Calculated properties

crystal & symmetry & case & functional & remark & S at carrier concentration 1e+19 cm⁻³ and T = 300 K [uV/K] \\
\hline
HgZnSe2 & Pna21 & electrons & r2SCAN + SOC & The undoped crystal's own electrons and holes change the coefficient by 10 μV/K or more up to 10¹⁸ per cm³ at 900 K, and the second set's often at heavier doping and lower temperature too. Those values hang on the gap, and on giving electrons and holes the same relaxation time. r2SCAN usually makes a gap too narrow. HSE06 gives these bands a gap of 0.97 eV & -48 \\